Li$_{2}$EuGeS$_{4}$ [I-42m], temperature: 300 K by DFT (r2SCAN) → lattice thermal conductivity 2.5 W/(m K), isotopically pure lattice thermal conductivity 2.5 W/(m K), lattice thermal conductivity in 100 nm grains 1.8 W/(m K), lattice thermal diffusivity 1.4 mm²/s, isochoric heat capacity 1.79 MJ/(m³ K), heat capacity weighted anharmonic linewidth percent of frequency 2.2
Ba2LaCu5S6 [C2/m] by DFT (r2SCAN) → mean longitudinal polar phonon 27 meV
TaMnRuRh [F-43m], (100) surface, ending in half a plane of RuRh over TaMn by DFT (r2SCAN) → work function 3.96 eV
Sc$_{3}$Pd$_{4}$Zn$_{2}$ [C2/m] by DFT (PBEsol) → density of states within about 0.2 eV of the Fermi level 0.494 states/eV per atom, shear modulus (Hill average) 36.58 GPa, Young's modulus (Hill average) 99.60 GPa, Poisson's ratio (Hill average) 0.361, longitudinal speed of sound in a polycrystal 4.654 km/s, transverse speed of sound in a polycrystal 2.170 km/s
ordered Ba$_{0.8}$Sr$_{0.2}$Br$_{2}$ [I4/m] by r2SCAN+rVV10 shifted to the HSE06 gap → onset of direct absorption at 1 per μm 6.06 eV, calculated onset above band gap 0.38 eV, onset of direct absorption at 10 per μm 6.44 eV, direct absorption at 589 nm 0.00 per μm, efficiency of an ideal solar cell 0.5 μm thick by direct absorption 0.0 %
CoPd$_{2}$ [C2/m] by DFT (r2SCAN) → formation energy 0.01 eV per atom
half-Heusler ZrPtPb by hybrid DFT (HSE06) → shear modulus (Hill average) 63.71 GPa, Young's modulus (Hill average) 165.3 GPa, elastic constant C11 210.0 GPa, elastic constant C12 99.07 GPa, elastic constant C44 69.89 GPa, Poisson's ratio (Hill average) 0.297
La$_{2}$Mg$_{6}$Ag [C2/m] by DFT (r2SCAN) → resistivity times mean free path along worst axis 36.5 ×10⁻¹⁶ Ω m²
SnWO$_{4}$ [P2/c] by DFT (r2SCAN) → electrons per atom (filled shells, O 2p) 4.8, band centre from the valence band top (filled shells, O 2p) -3.92 eV
Ca(H$_{2}$SO$_{4}$)$_{2}$(HSO$_{4}$)$_{2}$ [P-1] by r2SCAN+rVV10 → electrons per atom (filled shells, H 1s) 0.4, band centre from the valence band top (filled shells, H 1s) -8.23 eV, electrons per atom (filled shells, S 3p) 1.3, band centre from the valence band top (filled shells, S 3p) -6.21 eV, electrons per atom (filled shells, O 2p) 4.9, band centre from the valence band top (filled shells, O 2p) -2.87 eV
Ti$_{5}$Sn$_{2}$As$_{2}$ [Cmce] by DFT (r2SCAN) → resistivity times mean free path along worst axis 51.9 ×10⁻¹⁶ Ω m²
CuGa$_{4}$Al [I4/mcm] by DFT (r2SCAN) → states at the Fermi level per eV per atom of its element (Cu 3d) 0.11, states at the Fermi level per eV per atom of its element (Ga 4s) 0.11, states at the Fermi level per eV per atom of its element (Ga 4p) 0.21, states at the Fermi level per eV per atom of its element (Al 3p) 0.24
lutetium monosilicide/gallium nitride (10-10) interface by DFT (r2SCAN) → interface energy 0.94 J/m²
cubic CsPbF$_{3}$ [Pm-3m] by DFT (r2SCAN) → electrons per atom (filled shells, F 2p) 5.7, band centre from the valence band top (filled shells, F 2p) -4.05 eV
V$_{3}$Mn$_{2}$Al$_{2}$ [R-3m], neutral vanadium vacancy (4-fold site), 28-atom simulation cell by DFT (r2SCAN) (remark: doubtful) → largest shift of a host atom 0.146 Å
CsMgZn$_{3}$Sb$_{3}$ [Pmm2] by DFT (PBEsol) → volume 27.8 Å³ per atom